Calculated properties

Calculations on TaS2 (P63/mmc, hexagonal) (layer: kind 1 of 2) with r2SCAN+rVV10 yield an energy of exfoliation of 24.2 meV Å⁻², a per-atom exfoliation energy of 78 meV/atom, a N(EF) of the monolayer of 0.47 per eV per atom, a monolayer work function of 5.16 eV and a layer thickness between outermost atomic planes of 3.04 Å.
With r2SCAN+rVV10, we obtain for FeNbSe3 (P21/m, monoclinic) an energy of exfoliation of 20.84 meV Å⁻².
With r2SCAN+rVV10, we obtain for CdI (P-3m1, trigonal) an energy of exfoliation of 12.2 meV Å⁻², a per-atom exfoliation energy of 48 meV/atom and an exfoliation energy from a more stable stacking of 12.5 meV Å⁻².
Calculations on C18H10CuN4O4 (P-1) with r2SCAN+rVV10 yield an energy of exfoliation of 33.3 meV Å⁻², a per-atom exfoliation energy of 25 meV/atom, a depth of the monolayer valence band maximum below the vacuum level of 4.34 eV, an electron affinity EEA of the free-standing monolayer of 2.72 eV and a layer thickness between outermost atomic planes of 19.29 Å.
Calculations on CeGeI6 (C2/m, monoclinic) with r2SCAN+rVV10 yield an energy of exfoliation of 13.6 meV Å⁻², a per-atom exfoliation energy of 88 meV/atom and a depth of the monolayer valence band maximum below the vacuum level of 6.41 eV.
With r2SCAN+rVV10, we obtain for CuI3 (P2/c, monoclinic) an energy of exfoliation of 15.3 meV Å⁻².
With r2SCAN+U+rVV10, we obtain for Mn13(As3O6)4(OH)14 (P-1, triclinic) an energy of exfoliation of 12.8 meV Å⁻².
With r2SCAN+rVV10, we obtain for TbBr (R-3m, rhombohedral) (remark: 4f levels left out) an energy of exfoliation of 14.8 meV Å⁻², a per-atom exfoliation energy of 46 meV/atom, a N(EF) of the monolayer of 0.51 per eV per atom, a monolayer work function of 4.08 eV and a layer net moment without 4f moments of 0.84 μB per formula unit.
Calculations on NbTe2 (P63/mmc) with r2SCAN+D4 yield an energy of exfoliation of 17.6 meV Å⁻² and an exfoliation energy without dispersion correction of 5.37 meV Å⁻².
Calculations on MgIrCl6 (C2, monoclinic) with r2SCAN+rVV10 yield an energy of exfoliation of 13.4 meV Å⁻², a per-atom exfoliation energy of 54 meV/atom and a depth of the monolayer valence band maximum below the vacuum level of 7.16 eV.
Calculations on PdSnS4 (C2/m) with r2SCAN+rVV10 yield an energy of exfoliation of 21.6 meV Å⁻², a per-atom exfoliation energy of 80 meV/atom and a depth of the monolayer valence band maximum below the vacuum level of 6.57 eV.
Calculations on MnTa2S5 (Cmcm, orthorhombic) with r2SCAN+rVV10 yield an energy of exfoliation of 17.8 meV Å⁻², a per-atom exfoliation energy of 58 meV/atom, an exfoliation energy from a more stable stacking of 18.0 meV Å⁻², a monolayer work function of 5.48 eV and a layer thickness between outermost atomic planes of 4.49 Å.
With r2SCAN+rVV10, we obtain for C8H8CuN4NaO2Se4 (P21/c, monoclinic) an energy of exfoliation of 26.8 meV Å⁻², a per-atom exfoliation energy of 44 meV/atom, a depth of the monolayer valence band maximum below the vacuum level of 4.78 eV and an electron affinity EEA of the free-standing monolayer of 3.92 eV.
Calculations on Sr2SeCl2 (R-3m) with r2SCAN+rVV10 yield an energy of exfoliation of 9.8 meV Å⁻², a per-atom exfoliation energy of 33 meV/atom, an exfoliation energy from a more stable stacking of 14.9 meV Å⁻² and a depth of the monolayer valence band maximum below the vacuum level of 6.67 eV.
With r2SCAN+rVV10, we obtain for NiS2 (R-3m, rhombohedral) an energy of exfoliation of 20.7 meV Å⁻², a per-atom exfoliation energy of 66 meV/atom, an exfoliation energy from a more stable stacking of 22.5 meV Å⁻² and a depth of the monolayer valence band maximum below the vacuum level of 5.97 eV.
With r2SCAN+rVV10, we obtain for Pd3In2Bi2 (R-3m, rhombohedral) an energy of exfoliation of 36.8 meV Å⁻², a per-atom exfoliation energy of 94 meV/atom, a N(EF) of the monolayer of 0.45 per eV per atom, a monolayer work function of 3.92 eV and a layer thickness between outermost atomic planes of 5.96 Å.
Calculations on SrLaIr (P3m1, trigonal) with r2SCAN+rVV10 yield an energy of exfoliation of 44.3 meV Å⁻², a per-atom exfoliation energy of 228 meV/atom, an exfoliation energy from a more stable stacking of 46.1 meV Å⁻², a N(EF) of the monolayer of 0.74 per eV per atom and an electrostatic potential step across the monolayer of 0.31 eV.
With r2SCAN+rVV10, we obtain for CuAs2Se (P3m1, trigonal) an energy of exfoliation of 48.1 meV Å⁻², a per-atom exfoliation energy of 145 meV/atom, a N(EF) of the monolayer of 0.49 per eV per atom, an electrostatic potential step across the monolayer of 1.60 eV and a layer thickness between outermost atomic planes of 4.41 Å.
Calculations on YSe2Cl2 (C2/m, monoclinic) with r2SCAN+rVV10 yield an energy of exfoliation of 9.5 meV Å⁻², a per-atom exfoliation energy of 45 meV/atom, an exfoliation energy from a more stable stacking of 11.4 meV Å⁻² and a depth of the monolayer valence band maximum below the vacuum level of 6.32 eV.
Calculations on TaS5 (P21/m, monoclinic) with r2SCAN+rVV10 yield an energy of exfoliation of 18.0 meV Å⁻² and an exfoliation energy without dispersion correction of 4.28 meV Å⁻².
Calculations on Tl2SeO3 (C2/m, monoclinic) with r2SCAN+rVV10 yield an energy of exfoliation of 18.1 meV Å⁻², a per-atom exfoliation energy of 64 meV/atom and an exfoliation energy without layer relaxation of 23.6 meV Å⁻².